Simulation summary

DFT (PBEsol) gives Sc3ZnO (No. 221) a magnetic moment of 0.00 μB/formula unit.

r2SCAN+U gives beta′-MoO3 a magnetic moment of 0.00 μB/formula unit.

DFT (r2SCAN) gives SrAl2Sb2O7 (No. 155) a magnetic moment of 0.00 μB/formula unit.

DFT (PBE) predicts that CuAl2-type CrSb2 has a magnetic moment of 2.1 μB/formula unit.

DFT (r2SCAN) predicts that RhPuF6 (R-3) has a magnetic moment of 5.00 μB/formula unit.

r2SCAN+U+rVV10 predicts that RbMnVI6 (No. 5) has a magnetic moment of 7.00 μB/formula unit.

DFT (r2SCAN) gives GaAlSb2 (No. 122) a magnetic moment of 0.00 μB/formula unit.

DFT (r2SCAN) gives Al3O3N (R-3m) a magnetic moment of 0.00 μB/formula unit.